{"compound": "rhombohedral gadolinium tantalum chloride GdTa6Cl18", "space_group": "R-3, #148", "method": "r²SCAN+rVV10", "magnetic moment per formula unit [μB]": 8.0}
{"compound": "tetragonal BaXeF8", "space_group": "P422, #89", "method": "r²SCAN+rVV10", "net moment [μB/formula unit]": 0.00}
{"compound": "hexagonal zirconium niobium aluminum carbide ZrNbAlC", "space_group": "P-6m2, #187", "method": "DFT (r2SCAN)", "total magnetization per formula unit [μ_B]": 0.00}
{"compound": "cubic YMgFe4 intermetallic", "space_group": "F-43m, #216", "method": "DFT (r2SCAN)", "total magnetic moment [μB/formula unit]": 9.14}